First-principles data

r2SCAN+rVV10 gives Rb2NpS4 in I4/mmm a band centre from the valence band top (filled shells, S 3p) of -1.84 eV.
r2SCAN gives orthorhombic SrCuCmS₃ in Cmcm a band centre from the valence band top (filled shells, S 3p) of -2.79 eV.
r2SCAN+rVV10 predicts that Rb2CaYbBi2 in P-4m2 has a band centre from the valence band top (filled shells, Bi 6s) of -10.70 eV, an electrons per atom (filled shells, Bi 6p) of 4.5 and a band centre from the valence band top (filled shells, Bi 6p) of -2.10 eV.